trigonal BaCaAu₂Ag₂ (P3̄m1) by HSE06 hybrid DFT -> cell volume V 158.8 Å³, number of atoms in the cell 6
beta-Nb₂N by r2SCAN+rVV10 -> cell volume V 120.5 Å³, number of atoms in the cell 9
monoclinic Mo₂P₃ (C2/m) by r2SCAN meta-GGA -> cell volume V (Z = 4) 310.5 Å³, volume per atom 15.52 Å³
tetragonal Sr₂RhCoSi₂ (P4̄m2) by PET-OMat-S (machine-learned potential) -> cell volume V (Z = 1) 144.8 Å³
cubic BaTcO₃ (Pm3̄m) by HSE06 hybrid DFT -> cell volume V (5 atoms) 64.85 Å³
orthorhombic Ca₂Pt₂Li (Immm) by r2SCAN meta-GGA -> cell volume V (10 atoms) 207.5 Å³
cubic YPd₂Al (Fm3̄m) by r2SCAN meta-GGA -> cell volume V (16 atoms) 286.1 Å³, volume per atom 17.88 Å³
monoclinic Pt₄SiGe₃ (Pm) by GGA-PBEsol -> cell volume V 126.9 Å³, number of formula units Z 1
tetragonal CoPtGeSi (P4mm) by LAK -> cell volume V (Z = 1) 55.53 Å³
CsHTe (Amm2) by r2SCAN+rVV10 -> cell volume V (12 atoms) 417.5 Å³, volume per atom 34.79 Å³
monoclinic InAl₂As₂Sb (Cm) by GGA-PBEsol -> cell volume V 317.3 Å³, number of formula units Z 2
tetragonal Fe₂B (I4/mcm) by GGA-PBEsol -> cell volume V 103.2 Å³, number of formula units Z 4
triclinic KIO₃ (P1) by r2SCAN meta-GGA -> cell volume V 715.2 Å³, number of atoms in the cell 40
orthorhombic K₂PtP₂ (Cmcm) by GGA-PBE -> cell volume V (20 atoms) 510.4 Å³
Sr6MnN5 (P63/mcm) by r2SCAN meta-GGA -> cell volume V (Z = 2) 494.6 Å³
cubic CsBa₃GeCl₃ (Pm3̄m) by r2SCAN meta-GGA -> cell volume V 296.6 Å³, number of formula units Z 1